First-principles data

With HISS, we obtain for Ag3Mo4 (#69) a unit cell volume (28 atoms) of 448.6 Å³.

Calculations on Ta4Nb2Zr2SiGe3 (#107) with r²SCAN yield a unit cell volume of 426.5 Å³, a number of formula units Z of 2 and a volume per atom of 17.77 Å³.

With HSE, we obtain for InRb2CsBr4 (#10) a volume of the conventional unit cell (Z = 1) of 344.4 Å³ and a volume per atom of 43.05 Å³.

Calculations on ScTaN2 (R3m) with r²SCAN yield a conventional cell volume (hexagonal axes, Z = 3) of 130.7 Å³.

With r²SCAN, we obtain for BaH(OH) (Pnma) a volume of the unit cell (16 atoms) of 224.2 Å³ and a volume per atom of 14.01 Å³.

With HSE, we obtain for Sn2SiSe3S (#8) a unit cell volume (14 atoms) of 436.3 Å³.

Calculations on Zr2CN4 (#164) with r²SCAN+rVV10 yield a unit cell volume of 87.36 Å³, a number of atoms in the cell of 7 and a volume per atom of 12.48 Å³.

Calculations on Li2HfI6 (P312) with r²SCAN+rVV10 yield a unit cell volume of 301.2 Å³, a number of formula units Z of 1 and a volume per atom of 33.47 Å³.

With MACE-MPA-0+D3(BJ) (machine-learned potential), we obtain for Ba2TiZrO6 (Fm-3m) a cell volume V of 558.3 Å³ and a number of formula units Z of 4.

Calculations on InTlSe2 (#160) with r²SCAN yield a cell volume (hexagonal axes) of 326.9 Å³ and a number of formula units Z of 3.

Calculations on Mg4ZnS5 (R3m) with HSE yield a unit cell volume (hexagonal axes) of 662.0 Å³ and a number of formula units Z of 3.

With r²SCAN, we obtain for Ba2S3 (#2) a unit cell volume of 150.7 Å³ and a number of atoms in the cell of 5.

Calculations on Cu2PdH2 (I4/mmm) with r²SCAN yield a volume of the unit cell of 88.22 Å³ and a number of atoms in the cell of 10.

With GGA-PBEsol, we obtain for ordered W0.5Mo0.5Co3 (#123) a unit-cell volume of 89.66 Å³ and a number of atoms in the cell of 8.

With r²SCAN+D3, we obtain for CuCaP2O7 (#14) a unit-cell volume (44 atoms) of 509.1 Å³.

Calculations on Al11Ti5 (#99) with GGA-PBEsol yield a volume of the conventional unit cell (Z = 1) of 248.6 Å³.

Calculations on BaSrRh2Co2As4 (C222) with SOGGA yield a unit cell volume (20 atoms) of 377.8 Å³.

With r²SCAN+rVV10, we obtain for Ga2Te3 (#9) a cell volume of 623.4 Å³ and a number of formula units Z of 4.

With HSE, we obtain for SnB4O7 (#31) a cell volume V (Z = 2) of 204.7 Å³.

Calculations on Sn2NiRuTa2 (#122) with HSE12s yield a cell volume V (Z = 4) of 440.9 Å³.

With r²SCAN, we obtain for Ga2Al2P2NSb (#25) a cell volume V of 153.0 Å³ and a number of atoms in the cell of 8.

With r²SCAN+rVV10, we obtain for ScAuSe2 (#166) a unit cell volume (hexagonal axes) of 307.1 Å³ and a number of atoms in the cell of 12.

With DFT-LDA, we obtain for 2H-WTe2 (P63/mmc) a unit cell volume of 143.2 Å³, a number of atoms in the cell of 6 and a volume per atom of 23.87 Å³.

Calculations on ordered Ge1.5Si1.5N4 (#6) with GGA-PBE yield a volume of the conventional unit cell (14 atoms) of 162.7 Å³ and a volume per atom of 11.62 Å³.